{"formula": "Sn₃Ge₂", "sg": "Cm", "xc": "r2SCAN", "volume of the conventional unit cell [Å³]": 481.1, "number of formula units Z": 4, "volume per atom [Å³]": 24.06}
{"formula": "Mg3RhAg2", "sg": "P4/mmm", "xc": "MS-PBEl", "unit-cell volume [Å³]": 102.4, "number of formula units Z": 1, "volume per atom [Å³]": 17.06}
{"formula": "RbInPdO3", "sg": "Imm2", "xc": "PBEsol", "conventional cell volume (Z = 2) [Å³]": 169.9}
{"formula": "chromium aluminium carbide MAX phase", "sg": "P6₃/mmc", "xc": "PBEsol", "unit cell volume [Å³]": 86.24, "number of atoms in the cell": 8}
{"formula": "LiIn", "sg": "Pm3̄m", "xc": "PW91", "volume of the conventional unit cell [Å³]": 39.80, "number of formula units Z": 1}
{"formula": "beta-BaZn₂As₂", "xc": "r2SCAN+rVV10", "cell volume (10 atoms) [Å³]": 226.5}
{"formula": "Ta₃Mo₂", "sg": "Fmmm", "xc": "SevenNet-l3i5 (machine-learned potential)", "unit cell volume [Å³]": 345.6, "number of atoms in the cell": 20}
{"formula": "Sr5Ca3", "sg": "I4/mmm", "xc": "PBE", "volume of the conventional unit cell [Å³]": 797.6, "number of atoms in the cell": 16}